Computed values

Crystal  Space group  Case  Method  Remark  Result
ZnCrO4  Cmcm  holes  HSE06 with spin–orbit coupling  -  Seebeck coefficient α for a doping density of 1e+18/cm³ at 300 K 539 uV/K; Seebeck coefficient α for a doping density of 1e+19/cm³ at 300 K 342 uV/K; Seebeck coefficient α for a doping density of 1e+20/cm³ at 300 K 160 uV/K; Seebeck coefficient α for a doping density of 1e+21/cm³ at 300 K 65 uV/K
tetragonal silicon(IV) oxide  I-42d  n-type carriers  HSE06 with spin–orbit coupling  -  Seebeck coefficient α for a doping density of 1e+18/cm³ at 300 K -416 uV/K; Seebeck coefficient α for a doping density of 1e+19/cm³ at 300 K -224 uV/K; Seebeck coefficient α for a doping density of 1e+20/cm³ at 300 K -74 uV/K
tetragonal barium yttrium tantalate  -  p-type carriers  HSE06 with spin–orbit coupling  -  Seebeck coefficient α for a doping density of 1e+18/cm³ at 300 K 766 uV/K; Seebeck coefficient α for a doping density of 1e+19/cm³ at 300 K 568 uV/K; Seebeck coefficient α for a doping density of 1e+20/cm³ at 300 K 370 uV/K; Seebeck coefficient α for a doping density of 1e+21/cm³ at 300 K 175 uV/K
orthorhombic Ba3GeS5  Pnma  p-type carriers  HSE06 with spin–orbit coupling  -  Seebeck coefficient α for a doping density of 1e+18/cm³ at 300 K 605 uV/K; Seebeck coefficient α for a doping density of 1e+19/cm³ at 300 K 408 uV/K; Seebeck coefficient α for a doping density of 1e+20/cm³ at 300 K 227 uV/K; Seebeck coefficient α for a doping density of 1e+21/cm³ at 300 K 90 uV/K
Ba4Zr3S10  I4/mmm  holes  HSE06 with spin–orbit coupling  -  Seebeck coefficient α for a doping density of 1e+18/cm³ at 300 K 633 uV/K; Seebeck coefficient α for a doping density of 1e+19/cm³ at 300 K 437 uV/K; Seebeck coefficient α for a doping density of 1e+20/cm³ at 300 K 255 uV/K; Seebeck coefficient α for a doping density of 1e+21/cm³ at 300 K 97 uV/K
monoclinic Ba5SrTe6  C2/m  p-type carriers  r²SCAN with spin–orbit coupling  -  Seebeck coefficient α for a doping density of 1e+18/cm³ at 300 K 482 uV/K; Seebeck coefficient α for a doping density of 1e+19/cm³ at 300 K 287 uV/K; Seebeck coefficient α for a doping density of 1e+20/cm³ at 300 K 117 uV/K; Seebeck coefficient α for a doping density of 1e+21/cm³ at 300 K 42 uV/K
6H-zinc monosulfide  -  p-type carriers  r²SCAN with spin–orbit coupling  -  Seebeck coefficient α for a doping density of 1e+19/cm³ at 300 K 361 uV/K; Seebeck coefficient α for a doping density of 1e+20/cm³ at 300 K 180 uV/K; Seebeck coefficient α for a doping density of 1e+21/cm³ at 300 K 62 uV/K
BaSr3Ti4O12  I4mm  electrons  r²SCAN with spin–orbit coupling  -  Seebeck coefficient α for a doping density of 1e+18/cm³ at 300 K -519 uV/K; Seebeck coefficient α for a doping density of 1e+19/cm³ at 300 K -323 uV/K; Seebeck coefficient α for a doping density of 1e+20/cm³ at 300 K -149 uV/K; Seebeck coefficient α for a doping density of 1e+21/cm³ at 300 K -56 uV/K
orthorhombic B3Ca4NaO9  Ama2  p-type carriers  r²SCAN with spin–orbit coupling  The holes are so heavy that they may hop rather than move in bands, which the calculation assumes  Seebeck coefficient α for a doping density of 1e+18/cm³ at 300 K 735 uV/K; Seebeck coefficient α for a doping density of 1e+19/cm³ at 300 K 537 uV/K; Seebeck coefficient α for a doping density of 1e+20/cm³ at 300 K 339 uV/K; Seebeck coefficient α for a doping density of 1e+21/cm³ at 300 K 139 uV/K
orthorhombic AlCuSeTe  I212121  n-type carriers  r²SCAN with spin–orbit coupling  -  Seebeck coefficient α for a doping density of 1e+18/cm³ at 300 K -274 uV/K; Seebeck coefficient α for a doping density of 1e+19/cm³ at 300 K -109 uV/K; Seebeck coefficient α for a doping density of 1e+20/cm³ at 300 K -32 uV/K
CdO  Fm-3m  holes  r²SCAN with spin–orbit coupling  The undoped crystal's own electrons and holes change the coefficient by 10 μV/K or more up to 10¹⁹ per cm³ at 300 K, up to 10²⁰ at 600 K and up to 10²¹ at 900 K, and the second set's often at heavier doping and lower temperature too. Those values, of which some even have their sign reversed, hang on the gap, and on giving electrons and holes the same relaxation time. r2SCAN usually makes a gap too narrow. HSE06 gives these bands a gap of 0.88 eV  Seebeck coefficient α for a doping density of 1e+18/cm³ at 300 K -24 uV/K; Seebeck coefficient α for a doping density of 1e+19/cm³ at 300 K 216 uV/K; Seebeck coefficient α for a doping density of 1e+20/cm³ at 300 K 357 uV/K; Seebeck coefficient α for a doping density of 1e+21/cm³ at 300 K 184 uV/K
orthorhombic AlCuSTe  I212121  p-type carriers  HSE06 with spin–orbit coupling  -  Seebeck coefficient α for a doping density of 1e+18/cm³ at 300 K 425 uV/K; Seebeck coefficient α for a doping density of 1e+19/cm³ at 300 K 245 uV/K; Seebeck coefficient α for a doping density of 1e+20/cm³ at 300 K 160 uV/K; Seebeck coefficient α for a doping density of 1e+21/cm³ at 300 K 103 uV/K
triclinic Ba3Mo4O16Sr  P1  n-type carriers  HSE06 with spin–orbit coupling  -  Seebeck coefficient α for a doping density of 1e+18/cm³ at 300 K -643 uV/K; Seebeck coefficient α for a doping density of 1e+19/cm³ at 300 K -445 uV/K; Seebeck coefficient α for a doping density of 1e+20/cm³ at 300 K -249 uV/K
tetragonal ordered Mg0.2Cd0.8S  I-4  p-type carriers  HSE06 with spin–orbit coupling  -  Seebeck coefficient α for a doping density of 1e+18/cm³ at 300 K 598 uV/K; Seebeck coefficient α for a doping density of 1e+19/cm³ at 300 K 401 uV/K; Seebeck coefficient α for a doping density of 1e+20/cm³ at 300 K 217 uV/K; Seebeck coefficient α for a doping density of 1e+21/cm³ at 300 K 78 uV/K
Sr3Al2Si2  Immm  electrons  HSE06 with spin–orbit coupling  -  Seebeck coefficient α for a doping density of 1e+18/cm³ at 300 K -2 uV/K; Seebeck coefficient α for a doping density of 1e+20/cm³ at 300 K -1 uV/K; Seebeck coefficient α for a doping density of 1e+21/cm³ at 300 K -1 uV/K
tetragonal AsCuGa2Te2  I-4m2  n-type carriers  HSE06 with spin–orbit coupling  -  Seebeck coefficient α for a doping density of 1e+18/cm³ at 300 K -200 uV/K; Seebeck coefficient α for a doping density of 1e+19/cm³ at 300 K -136 uV/K; Seebeck coefficient α for a doping density of 1e+20/cm³ at 300 K -90 uV/K
orthorhombic Ca2GeS3  Immm  n-type carriers  HSE06 with spin–orbit coupling  -  Seebeck coefficient α for a doping density of 1e+18/cm³ at 300 K -511 uV/K; Seebeck coefficient α for a doping density of 1e+19/cm³ at 300 K -315 uV/K; Seebeck coefficient α for a doping density of 1e+20/cm³ at 300 K -134 uV/K; Seebeck coefficient α for a doping density of 1e+21/cm³ at 300 K -42 uV/K
cubic BaCaO6SeSr  F-43m  p-type carriers  r²SCAN with spin–orbit coupling  -  Seebeck coefficient α for a doping density of 1e+18/cm³ at 300 K 753 uV/K; Seebeck coefficient α for a doping density of 1e+19/cm³ at 300 K 555 uV/K; Seebeck coefficient α for a doping density of 1e+20/cm³ at 300 K 358 uV/K; Seebeck coefficient α for a doping density of 1e+21/cm³ at 300 K 173 uV/K
orthorhombic BaSnSr  Pnma  p-type carriers  HSE06 with spin–orbit coupling  -  Seebeck coefficient α for a doping density of 1e+18/cm³ at 300 K 451 uV/K; Seebeck coefficient α for a doping density of 1e+19/cm³ at 300 K 258 uV/K; Seebeck coefficient α for a doping density of 1e+20/cm³ at 300 K 85 uV/K
tetragonal magnesium tin nitride  I-42d  n-type carriers  HSE06 with spin–orbit coupling  -  Seebeck coefficient α for a doping density of 1e+18/cm³ at 300 K -282 uV/K; Seebeck coefficient α for a doping density of 1e+19/cm³ at 300 K -112 uV/K; Seebeck coefficient α for a doping density of 1e+20/cm³ at 300 K -30 uV/K
monoclinic Li2Se4SnZn  Pc  p-type carriers  HSE06 with spin–orbit coupling  -  Seebeck coefficient α for a doping density of 1e+18/cm³ at 300 K 495 uV/K; Seebeck coefficient α for a doping density of 1e+19/cm³ at 300 K 304 uV/K; Seebeck coefficient α for a doping density of 1e+20/cm³ at 300 K 151 uV/K; Seebeck coefficient α for a doping density of 1e+21/cm³ at 300 K 43 uV/K
Ca2MgWO6  P21/c  electrons  r²SCAN with spin–orbit coupling  -  Seebeck coefficient α for a doping density of 1e+18/cm³ at 300 K -591 uV/K; Seebeck coefficient α for a doping density of 1e+19/cm³ at 300 K -395 uV/K; Seebeck coefficient α for a doping density of 1e+20/cm³ at 300 K -216 uV/K; Seebeck coefficient α for a doping density of 1e+21/cm³ at 300 K -118 uV/K
MgNb4O10  P1  electrons  r²SCAN with spin–orbit coupling  The undoped crystal's own electrons and holes change the coefficient by 10 μV/K or more up to 10¹⁹ per cm³ at 600 K and up to 10²⁰ at 900 K, and the second set's often at heavier doping and lower temperature too. Those values hang on the gap, and on giving electrons and holes the same relaxation time. r2SCAN usually makes a gap too narrow. HSE06 gives these bands a gap of 1.26 eV  Seebeck coefficient α for a doping density of 1e+18/cm³ at 300 K -604 uV/K; Seebeck coefficient α for a doping density of 1e+19/cm³ at 300 K -406 uV/K; Seebeck coefficient α for a doping density of 1e+20/cm³ at 300 K -215 uV/K; Seebeck coefficient α for a doping density of 1e+21/cm³ at 300 K -62 uV/K
defect chalcopyrite zinc gallium telluride  -  n-type carriers  HSE06 with spin–orbit coupling  -  Seebeck coefficient α for a doping density of 1e+18/cm³ at 300 K -415 uV/K; Seebeck coefficient α for a doping density of 1e+19/cm³ at 300 K -236 uV/K; Seebeck coefficient α for a doping density of 1e+20/cm³ at 300 K -113 uV/K; Seebeck coefficient α for a doping density of 1e+21/cm³ at 300 K -42 uV/K
rhombohedral GeSb2Se4  R3m  n-type carriers  HSE06 with spin–orbit coupling  -  Seebeck coefficient α for a doping density of 1e+18/cm³ at 300 K -86 uV/K; Seebeck coefficient α for a doping density of 1e+19/cm³ at 300 K -106 uV/K; Seebeck coefficient α for a doping density of 1e+20/cm³ at 300 K -61 uV/K
Mg2OsH6  Fm-3m  holes  r²SCAN with spin–orbit coupling  The holes are so heavy that they may hop rather than move in bands, which the calculation assumes  Seebeck coefficient α for a doping density of 1e+18/cm³ at 300 K 787 uV/K; Seebeck coefficient α for a doping density of 1e+19/cm³ at 300 K 589 uV/K; Seebeck coefficient α for a doping density of 1e+20/cm³ at 300 K 392 uV/K; Seebeck coefficient α for a doping density of 1e+21/cm³ at 300 K 202 uV/K
cubic Co4CuGaS8  F-43m  p-type carriers  HSE06 with spin–orbit coupling  -  Seebeck coefficient α for a doping density of 1e+18/cm³ at 300 K 618 uV/K; Seebeck coefficient α for a doping density of 1e+19/cm³ at 300 K 421 uV/K; Seebeck coefficient α for a doping density of 1e+20/cm³ at 300 K 231 uV/K; Seebeck coefficient α for a doping density of 1e+21/cm³ at 300 K 89 uV/K
apatite-type Ba2FLa3O12Si3  -  p-type carriers  HSE06 with spin–orbit coupling  The holes are so heavy that they may hop rather than move in bands, which the calculation assumes  Seebeck coefficient α for a doping density of 1e+18/cm³ at 300 K 667 uV/K; Seebeck coefficient α for a doping density of 1e+19/cm³ at 300 K 469 uV/K; Seebeck coefficient α for a doping density of 1e+20/cm³ at 300 K 272 uV/K; Seebeck coefficient α for a doping density of 1e+21/cm³ at 300 K 100 uV/K
hexagonal CuHoPb  P63mc  n-type carriers  r²SCAN with spin–orbit coupling  The undoped crystal's own electrons and holes change the coefficient by 10 μV/K or more up to 10²¹ per cm³ at 300 K, up to 10²¹ at 600 K and up to 10²¹ at 900 K, and the second set's often at heavier doping and lower temperature too. Those values hang on the overlap, and on giving electrons and holes the same relaxation time. r2SCAN can close a real gap. In the DFT code and without spin-orbit coupling, HSE06 gives these bands no gap  Seebeck coefficient α for a doping density of 1e+18/cm³ at 300 K -15 uV/K; Seebeck coefficient α for a doping density of 1e+19/cm³ at 300 K -15 uV/K; Seebeck coefficient α for a doping density of 1e+20/cm³ at 300 K -15 uV/K; Seebeck coefficient α for a doping density of 1e+21/cm³ at 300 K -14 uV/K
Mg2ZnF6  Pnnm  holes  r²SCAN with spin–orbit coupling  The holes are so heavy that they may hop rather than move in bands, which the calculation assumes  Seebeck coefficient α for a doping density of 1e+18/cm³ at 300 K 809 uV/K; Seebeck coefficient α for a doping density of 1e+19/cm³ at 300 K 611 uV/K; Seebeck coefficient α for a doping density of 1e+20/cm³ at 300 K 412 uV/K; Seebeck coefficient α for a doping density of 1e+21/cm³ at 300 K 213 uV/K
orthorhombic F6PdSr2  Cmce  p-type carriers  r²SCAN with spin–orbit coupling  The holes are so heavy that they may hop rather than move in bands, which the calculation assumes  Seebeck coefficient α for a doping density of 1e+18/cm³ at 300 K 823 uV/K; Seebeck coefficient α for a doping density of 1e+19/cm³ at 300 K 625 uV/K; Seebeck coefficient α for a doping density of 1e+20/cm³ at 300 K 426 uV/K; Seebeck coefficient α for a doping density of 1e+21/cm³ at 300 K 222 uV/K
tetragonal Al2AsCuSe2  I-4m2  p-type carriers  HSE06 with spin–orbit coupling  -  Seebeck coefficient α for a doping density of 1e+18/cm³ at 300 K 499 uV/K; Seebeck coefficient α for a doping density of 1e+19/cm³ at 300 K 311 uV/K; Seebeck coefficient α for a doping density of 1e+20/cm³ at 300 K 158 uV/K; Seebeck coefficient α for a doping density of 1e+21/cm³ at 300 K 61 uV/K